Calculated properties

- BaCrSn2F8 (P-1), at 300 K: r2SCAN+U+rVV10 median mean free path Λ of thermal energy carriers 7.5 nm, median v_g (heat carriers) 1.9 km s⁻¹, median heat-carrier lifetime 3.7 ps